rock-salt ZrB; PET-OMAD-S (machine-learned potential); unit cell volume 115.2 Å³; number of atoms in the cell 8